DFT results

## Co₂FeSi (space group P4/mmm)
r²SCAN results
3d orbital population per Co atom (occupied states): 7.9
cobalt 3d band centre (filled states only, Fermi level at zero): -2.85 eV
3d orbital population per Fe atom (occupied states): 6.6
iron 3d band centre (filled states only, Fermi level at zero): -3.74 eV
3p orbital population per Si atom (occupied states): 3.2
silicon 3p band centre (filled states only, Fermi level at zero): -5.24 eV

## Ba2Ga2Ge2As (space group C2/m)
r²SCAN results
EFG Vzz (As): 25.1 ×10²¹ V/m²
As quadrupolar asymmetry parameter ηQ: 0.42
magnitude of the As quadrupole coupling constant: 189 MHz
highest As NQR frequency: 97.2 MHz

## Cu₂MgSnTe₄ (space group I4̄), (103) surface, top layer Sn, then Te
r2SCAN+rVV10 results
vacuum work function: 4.91 eV

## MnPt2Sn4 (space group R-3m)
r²SCAN results
Mn-site μ_spin magnitude (incl. SOC): 3.96 Bohr magnetons

## Nb₄Pt₅Sn₅ (space group P1), Ni substituting for Pt (Ni_Pt) (7-fold site), sublattice concentration 1/10
PET-OMat-S+D3(BJ) (machine-learned potential) results
substitutional energy: 0.62 eV

## Cs3ZnCl5 (space group I4/mcm), electrons
HSE06 + spin-orbit coupling results
S at carrier concentration 1e+18 cm⁻³ and T = 300 K: -382 uV/K
S at carrier concentration 1e+19 cm⁻³ and T = 300 K: -194 uV/K
S at carrier concentration 1e+20 cm⁻³ and T = 300 K: -59 uV/K

## WGe₂ (space group I4/mmm), -0.75% [100] uniaxial strain
HSE results
density of states N(E) averaged over approximately EF ± 0.2 eV: 0.114 states/eV per atom
strain energy: 0.899 meV atom⁻¹
axial stress under uniaxial loading (tensile positive): -2.557 GPa

## Lu15ScO24 (space group C2)
r2SCAN + spin-orbit coupling results
energy separation of the spin-split valence bands: 0.00 meV
SOC-induced conduction-band spin splitting: 0.00 meV

## Hf₅Ti₃W₆ (space group Pm)
HSE12s results
calculated band-gap energy: 0.00 eV

## ZrSeTe (space group P3m1), -2.4% (0001) biaxial strain
rev-vdW-DF2 results
cell volume per atom: 26.4 Å^3/atom

## Ca2RhZn3 (space group R-3m)
r²SCAN results
EFG Vzz (Zn): -5.16 ×10²¹ V/m²
Zn quadrupolar asymmetry parameter ηQ: 0.03
magnitude of the Zn quadrupole coupling constant: 15.2 MHz
highest Zn NQR frequency: 4.56 MHz

## ScNi2Al (space group Fm-3m), (111) surface, no spin
r2SCAN+rVV10 results
surface formation energy: 2.10 J/m²

## Mn₅Co₆Sb (space group Immm)
r²SCAN results
G: 113 GPa
modulus of elasticity: 285 GPa
Poisson's ratio: 0.26
theoretical density: 8.59 g/cm3
bulk modulus of elasticity: 196 GPa
universal anisotropy index A^U: 0.46

## KNi₄(PO₄)₃ (space group Pnnm)
r2SCAN+U results
enthalpy of formation: -2.08 eV/atom

## Sr₂PbS₃ (space group Immm)
r2SCAN shifted to the HSE06 gap + spin-orbit coupling results
refractive index at 589 nm for light polarized along a: 2.67
RI at 589 nm (along b): 3.50
refractive index at 589 nm for light polarized along c: 2.65

## amorphous HfZrNbOx (Hf:Zr:Nb = 70:19:11)
r2SCAN+rVV10 results
remark: a learned potential made the glass
Cahill-Pohl lower limit to the thermal conductivity at 300 K: 0.92 W/m·K
Cahill-Pohl minimum thermal conductivity at high temperature: 1.0 W/m·K
vL: 4.89 km s⁻¹
transverse sound velocity: 2.50 km s⁻¹

## La₃Zn₂Ga (space group Cmmm), (100) surface, 10.5 Å slab
mBEEF results
remark: doubtful: it includes the strain energy of another functional's geometry
surface formation energy: 0.72 J/m²

## MnTa₄C₂S₄ (space group P2/m)
r²SCAN results
Mn-site μ_spin magnitude (incl. SOC): 4.15 Bohr magnetons

## Pt₂SSe (space group P4̄m2), -1% [110] uniaxial strain
HSE results
lowest zone-center optical phonon frequency (negative if imaginary): 103.3 cm-1

## Mg₁₄AgIn (space group P4/mmm)
r²SCAN results
remark: metallic, and in good metals electrons carry most of the heat
K/G: 2.84
speed of sound (longitudinal): 4.86 km s⁻¹
transverse elastic wave velocity vt: 2.38 km s⁻¹
mean sound velocity vm: 2.67 km s⁻¹
ΘD: 284 K
κ_min: 0.68 W/m·K

## AuCrO₄ (space group P2₁/m)
r2SCAN+U results
stiffness matrix element C46: -6.5 GPa

## CsDyS₂ (space group R3̄m), at T = 600 K
r2SCAN+rVV10 results
κL ∥ a (within one 100 nm grain): 1.7 W/m·K
lattice contribution to the thermal conductivity along b within one grain of size 100 nm: 1.7 W/m·K
phonon thermal conductivity in the c direction inside one 100 nm grain: 0.99 W/m·K

## hexagonal NbSi₂
r²SCAN results
average linear thermal expansion coefficient at 300 K: 7.4 ppm/K
average linear thermal expansion coefficient between 300 and 1000 K: 8.2 ppm/K
fully quasi-harmonic thermal expansion coefficient at 300 K: 7.6 ppm/K
Gruneisen constant at 300 K: 1.60
isochoric temperature derivative of pressure at 300 K: 4.0 MPa/K
ZPE-induced relative change in equilibrium volume: 0.50 % of volume
measured: linear thermal expansion coefficient = 8.4 10⁻⁶/K (hexagonal)

## LiCe₂CuO₂Se₂ (space group P4̄m2)
r2SCAN shifted to the HSE06 gap results
ordinary refractive index at 589 nm: 2.36
refractive index at 589 nm for light polarized along c: 2.29

## LaPt₄Ag (space group F4̄3m)
r²SCAN results
G: 66.1 GPa
modulus of elasticity: 175 GPa
Poisson's ratio: 0.33
theoretical density: 15.3 g/cm3
bulk modulus of elasticity: 170 GPa
universal anisotropy index A^U: 0.16

## NaMnBr₂Cl (space group Cmcm)
r2SCAN+U+rVV10 results
calculated band-gap energy: 3.85 eV

## AgIn₂ (space group Fm3̄m)
LAK results
enthalpy of formation: -0.02 eV/atom

## Cu₃Al (space group Immm), keeping the Au₃Al lattice
HISS results
calculated band-gap energy: 0.00 eV

## LaCuOS (space group P4/nmm), positive charge carriers (holes)
r2SCAN + spin-orbit coupling results
S at carrier concentration 1e+18 cm⁻³ and T = 600 K: 695 uV/K
S at carrier concentration 1e+19 cm⁻³ and T = 600 K: 497 uV/K
S at carrier concentration 1e+20 cm⁻³ and T = 600 K: 301 uV/K
S at carrier concentration 1e+21 cm⁻³ and T = 600 K: 120 uV/K

## PbZrS₃ (space group Pnma)
HSE06+D3 results
enthalpy of formation: -1.31 eV/atom

## SrCuP₂ (space group Fmm2)
r²SCAN results
ħω_p (intraband, unscreened): 3.16 eV
minimum unscreened plasma energy over polarizations: 0.87 eV
lowest plasmon energy: 15.01 eV
percentage of solar radiation absorbed by an opaque slab: 60 %
energy width ΔE of the hyperbolic window: 0.18 eV

## wurtzite ZnO (space group P6₃mc), pair made of Ag substituting for Zn and In substituting for Zn (Ag_Zn–In_Zn)
HSE results
(+/0) defect level above the top of the valence band: 0.78 eV
(+/0) defect level below the bottom of the conduction band: 1.75 eV